orthorhombic CeClF2 (Cmcm); r2SCAN+U; net moment 0.2 μB/atom
tetragonal InFe6Sb (P4/mmm), +3.6% biaxial (001) strain at constant perpendicular cell length; DFT (LDA); net moment 1.6 μB/atom
D022 Ni3W; DFT-r2SCAN; net moment 0.0 μB/atom
TaC2O6 (P1); r2SCAN+rVV10; net moment 0.0 μB/atom
monoclinic CaAgLi2F8 (C2/m); DFT-r2SCAN; net moment 0.0 μB/atom
MnHfSb2 (P-3m1); AM05; net moment 1.0 μB/atom
hexagonal MoSc2O5 (P6_3/mmc); DFT-r2SCAN (remark: the magnetic order is undecided); net moment 0.1 μB/atom
triclinic ZrCu3O4 (P-1); DFT-r2SCAN; net moment 0.0 μB/atom
triclinic VFeO4 (P-1); r2SCAN+U+rVV10; net moment 0.0 μB/atom
cubic Co3Ru5 (Im-3m); DFT-r2SCAN (remark: doubtful); net moment 1.8 μB/atom
ScFeP (Pnma); DFT-r2SCAN; net moment 0.7 μB/atom
LiTl2TiCl6 (P-3m1), (10-10) surface, 17.8 Å film; DFT-HSE06; net moment 0.1 μB/atom
hexagonal Mg13GeO12 (P6_3/mmc); DFT-r2SCAN; net moment 0.0 μB/atom
tetragonal Al2AuIr2NiTi2 (P-4m2); DFT-r2SCAN; net moment 0.1 μB/atom
orthorhombic Cu2NaAsS4 (Pmn2_1); DFT-r2SCAN; net moment 0.0 μB/atom
orthorhombic GaSr2N (Cmcm); DFT-r2SCAN; net moment 0.0 μB/atom
monoclinic O2SnF5 (C2); r2SCAN+rVV10; net moment 0.1 μB/atom
NaCrNpO6 (C2/c); DFT-r2SCAN; net moment 0.2 μB/atom
hexagonal Ni3Rh(10-10) surface (P6_3/mmc), 8.8 Å thick layer; DFT-PBEsol; net moment 0.8 μB/atom
monoclinic W8Ti8Tl7LiO40F8 (Cm); r2SCANh; net moment 0.0 μB/atom
tetragonal Al13Ti2Sc5 (P4/mmm); DFT-r2SCAN (remark: the magnetic order is undecided); net moment 0.0 μB/atom
hexagonal TiVWC3 (P-6); DFT (LDA); net moment 0.0 μB/atom
Cu6Zn2Al (P-3m1); DFT-r2SCAN; net moment 0.0 μB/atom
Hf2Cr3Si (R-3m); DFT-r2SCAN; net moment 0.0 μB/atom